Crystal  Symmetry  Functional  Result
tetragonal In2Au9Cu  P4/mmm  r²SCAN  hull distance 25 meV atom⁻¹; cohesion energy 3.37 eV per atom; N(EF) 0.29 per eV per atom; Sommerfeld constant without mass enhancement 8.3 mJ/(mol K²); ρ_calc 16.2 g/cm³; spin-orbit-corrected formation energy per atom -0.083 eV per atom
orthorhombic Cu5Pt2Ni  Pbam  r²SCAN  hull distance 28 meV atom⁻¹; cohesion energy 4.56 eV per atom; N(EF) 0.49 per eV per atom; Sommerfeld constant without mass enhancement 9.20 mJ/(mol K²); ρ_calc 12.83 g/cm³; spin-orbit-corrected formation energy per atom -0.111 eV per atom
YFe2O4  R-3m  r²SCAN  hull distance 65 meV atom⁻¹; cohesion energy 5.91 eV per atom; N(EF) 0.16 per eV per atom; Sommerfeld constant without mass enhancement 2.59 mJ/(mol K²); ρ_calc 5.08 g/cm³
tetragonal Fe5Ta4Sc  P4/mmm  r²SCAN  hull distance 68 meV atom⁻¹; cohesion energy 5.96 eV per atom; N(EF) 0.72 per eV per atom; Sommerfeld constant without mass enhancement 16.9 mJ/(mol K²); ρ_calc 11.96 g/cm³; spin-orbit-corrected formation energy per atom -0.053 eV per atom
trigonal Mo4Ta3Ti2  P-3m1  r²SCAN  hull distance 46 meV atom⁻¹; cohesion energy 6.31 eV per atom; N(EF) 1.04 per eV per atom; Sommerfeld constant without mass enhancement 22.05 mJ/(mol K²); ρ_calc 11.45 g/cm³; spin-orbit-corrected formation energy per atom -0.120 eV per atom
tetragonal Co2CaAs2  P4/nmm  r²SCAN  hull distance 63 meV atom⁻¹; cohesion energy 3.99 eV per atom; N(EF) 0.46 per eV per atom; Sommerfeld constant without mass enhancement 5.45 mJ/(mol K²); ρ_calc 6.34 g/cm³
cubic CuAsF6  Fm-3m  r²SCAN  hull distance 104 meV atom⁻¹; cohesion energy 3.51 eV per atom; N(EF) 0.12 per eV per atom; Sommerfeld constant without mass enhancement 2.16 mJ/(mol K²); ρ_calc 3.56 g/cm³
tetragonal Ga2Ca2Ba  I4/mmm  r²SCAN  hull distance 85 meV atom⁻¹; cohesion energy 2.73 eV per atom; N(EF) 0.85 per eV per atom; Sommerfeld constant without mass enhancement 10.00 mJ/(mol K²); ρ_calc 3.62 g/cm³
orthorhombic GaNb6Ti  Amm2  r²SCAN  hull distance 76 meV atom⁻¹; cohesion energy 5.87 eV per atom; N(EF) 1.09 per eV per atom; Sommerfeld constant without mass enhancement 20.56 mJ/(mol K²); ρ_calc 7.99 g/cm³
tetragonal W4UC4  P4/m  r²SCAN  hull distance 79 meV atom⁻¹; cohesion energy 7.70 eV per atom; N(EF) 0.47 per eV per atom; Sommerfeld constant without mass enhancement 9.90 mJ/(mol K²); ρ_calc 15.35 g/cm³; spin-orbit-corrected formation energy per atom -0.165 eV per atom
tetragonal Sn3InPd4Sr2  P-4m2  r²SCAN  hull distance 0.0 meV atom⁻¹; cohesion energy 3.96 eV per atom; N(EF) 0.51 per eV per atom; Sommerfeld constant without mass enhancement 12.0 mJ/(mol K²); ρ_calc 7.65 g/cm³; spin-orbit-corrected formation energy per atom -0.740 eV per atom
rhombohedral Mn2Ce5B6  R-3m  r²SCAN  hull distance 0.0 meV atom⁻¹; cohesion energy 5.32 eV per atom; N(EF) 0.82 per eV per atom; Sommerfeld constant without mass enhancement 25.0 mJ/(mol K²); ρ_calc 7.00 g/cm³
rhombohedral AuPt2Fe  R-3m  r²SCAN  hull distance 79 meV atom⁻¹; cohesion energy 5.02 eV per atom; N(EF) 0.57 per eV per atom; Sommerfeld constant without mass enhancement 5.40 mJ/(mol K²); ρ_calc 17.49 g/cm³; spin-orbit-corrected formation energy per atom -0.142 eV per atom
monoclinic GaIrSr4  C2/c  r²SCAN  hull distance 92 meV atom⁻¹; cohesion energy 3.11 eV per atom; N(EF) 0.34 per eV per atom; Sommerfeld constant without mass enhancement 4.80 mJ/(mol K²); ρ_calc 4.99 g/cm³; spin-orbit-corrected formation energy per atom -0.237 eV per atom
hexagonal Ga3Zr3Hf2  P6_3/mcm  r²SCAN  hull distance 0.0 meV atom⁻¹; cohesion energy 5.35 eV per atom; N(EF) 0.76 per eV per atom; Sommerfeld constant without mass enhancement 14.32 mJ/(mol K²); ρ_calc 8.69 g/cm³; spin-orbit-corrected formation energy per atom -0.565 eV per atom
tetragonal Pt6NiV  P4/mmm  r²SCAN  hull distance 0.0 meV atom⁻¹; cohesion energy 5.76 eV per atom; N(EF) 1.00 per eV per atom; Sommerfeld constant without mass enhancement 18.80 mJ/(mol K²); ρ_calc 18.32 g/cm³; spin-orbit-corrected formation energy per atom -0.319 eV per atom